Computed values

Q: What does r2SCAN+rVV10 give for Nb₂TiTe₄Se₂ (R3m)?
A: The net magnetization is 0.2 Bohr magnetons per atom.